orthorhombic La4Rh3Zn (Pmm2, orthorhombic) by r²SCAN -> ħω_p (intraband, unscreened) 3.46 eV, smallest principal Drude plasma energy ħω_p 3.16 eV, first (lowest) plasmon energy 10.96 eV, total solar absorptance of an opaque surface 42 %, daylight transmittance of a 10 nm film 22 %, spectral extent of optical hyperbolicity 0.00 eV
tetragonal TaRu4Ga3 (I4/mmm, tetragonal) by r²SCAN -> ħω_p (intraband, unscreened) 4.77 eV, smallest principal Drude plasma energy ħω_p 4.33 eV, first (lowest) plasmon energy 21.98 eV, total solar absorptance of an opaque surface 51 %, daylight transmittance of a 10 nm film 27 %, spectral extent of optical hyperbolicity 0.00 eV
Sr4Pt3Ge (Pmm2) by r²SCAN -> ħω_p (intraband, unscreened) 2.84 eV, smallest principal Drude plasma energy ħω_p 1.38 eV, first (lowest) plasmon energy 7.24 eV, total solar absorptance of an opaque surface 55 %, daylight transmittance of a 10 nm film 40 %, spectral extent of optical hyperbolicity 0.11 eV
orthorhombic ordered VW0.5Mo1.5 (Cmmm, orthorhombic) by r²SCAN -> ħω_p (intraband, unscreened) 6.51 eV, smallest principal Drude plasma energy ħω_p 6.27 eV, first (lowest) plasmon energy 11.00 eV, localised surface plasmon Q factor (−ε1/ε2) for 633 nm light 0.08, total solar absorptance of an opaque surface 34 %, daylight transmittance of a 10 nm film 16 %
tetragonal Ti2NbNi2 (P4/mbm, tetragonal) by r²SCAN -> ħω_p (intraband, unscreened) 3.17 eV, smallest principal Drude plasma energy ħω_p 2.27 eV, first (lowest) plasmon energy 16.24 eV, total solar absorptance of an opaque surface 37 %, daylight transmittance of a 10 nm film 19 %, spectral extent of optical hyperbolicity 0.00 eV
monoclinic Mg8RhBi2 (C2/m, monoclinic) by r²SCAN -> ħω_p (intraband, unscreened) 3.74 eV, smallest principal Drude plasma energy ħω_p 2.06 eV, first (lowest) plasmon energy 11.82 eV, total solar absorptance of an opaque surface 43 %, daylight transmittance of a 10 nm film 17 %, spectral extent of optical hyperbolicity 0.07 eV
Sc5Pd4Al (P4/mmm) by r²SCAN -> ħω_p (intraband, unscreened) 5.13 eV, smallest principal Drude plasma energy ħω_p 4.08 eV, first (lowest) plasmon energy 11.34 eV, localised surface plasmon Q factor (−ε1/ε2) for 633 nm light 0.48, total solar absorptance of an opaque surface 41 %, daylight transmittance of a 10 nm film 45 %
Sc3IrPd2Sn3 (P-62m) by r²SCAN -> ħω_p (intraband, unscreened) 3.09 eV, smallest principal Drude plasma energy ħω_p 1.36 eV, first (lowest) plasmon energy 14.07 eV, total solar absorptance of an opaque surface 49 %, daylight transmittance of a 10 nm film 18 %, spectral extent of optical hyperbolicity 0.51 eV
monoclinic Y2Mg3Rh2 (C2/m, monoclinic) by r²SCAN -> ħω_p (intraband, unscreened) 4.07 eV, smallest principal Drude plasma energy ħω_p 3.14 eV, first (lowest) plasmon energy 11.48 eV, localised surface plasmon Q factor (−ε1/ε2) for 633 nm light 0.28, total solar absorptance of an opaque surface 38 %, daylight transmittance of a 10 nm film 28 %
hexagonal Hf5AuSb3 (P6_3/mcm, hexagonal) by r²SCAN -> ħω_p (intraband, unscreened) 3.03 eV, smallest principal Drude plasma energy ħω_p 2.43 eV, first (lowest) plasmon energy 17.65 eV, total solar absorptance of an opaque surface 44 %, daylight transmittance of a 10 nm film 24 %, spectral extent of optical hyperbolicity 0.00 eV
cubic Cu3CrS4 (P-43m, cubic) by r²SCAN -> ħω_p (intraband, unscreened) 1.51 eV, first (lowest) plasmon energy 0.51 eV, photon-energy span of the clear window above the plasmon 0.12 eV, total solar absorptance of an opaque surface 73 %, daylight transmittance of a 10 nm film 50 %, mean imaginary part of the interband dielectric function from 800 to 2500 nm 2.5
orthorhombic ScZrPd (Cmcm, orthorhombic) by r²SCAN -> ħω_p (intraband, unscreened) 3.59 eV, smallest principal Drude plasma energy ħω_p 1.94 eV, first (lowest) plasmon energy 11.65 eV, localised surface plasmon Q factor (−ε1/ε2) for 633 nm light 0.27, total solar absorptance of an opaque surface 37 %, daylight transmittance of a 10 nm film 24 %
Ta3CSb (Cmcm) by r²SCAN -> ħω_p (intraband, unscreened) 3.81 eV, smallest principal Drude plasma energy ħω_p 3.16 eV, first (lowest) plasmon energy 20.52 eV, total solar absorptance of an opaque surface 43 %, daylight transmittance of a 10 nm film 25 %, spectral extent of optical hyperbolicity 0.00 eV
Ta4W3Pd (Pmmm) by r²SCAN -> ħω_p (intraband, unscreened) 4.58 eV, smallest principal Drude plasma energy ħω_p 4.35 eV, first (lowest) plasmon energy 23.23 eV, localised surface plasmon Q factor (−ε1/ε2) for 633 nm light 0.18, total solar absorptance of an opaque surface 36 %, daylight transmittance of a 10 nm film 17 %
monoclinic Sc2Au6In (C2/m, monoclinic) by r²SCAN -> ħω_p (intraband, unscreened) 4.09 eV, smallest principal Drude plasma energy ħω_p 3.17 eV, first (lowest) plasmon energy 11.03 eV, localised surface plasmon Q factor (−ε1/ε2) for 633 nm light 0.02, total solar absorptance of an opaque surface 42 %, daylight transmittance of a 10 nm film 24 %
tetragonal IrCu4Zn4 (I4/mmm, tetragonal) by r²SCAN -> ħω_p (intraband, unscreened) 5.95 eV, smallest principal Drude plasma energy ħω_p 5.26 eV, first (lowest) plasmon energy 14.30 eV, localised surface plasmon Q factor (−ε1/ε2) for 633 nm light 0.46, total solar absorptance of an opaque surface 31 %, daylight transmittance of a 10 nm film 23 %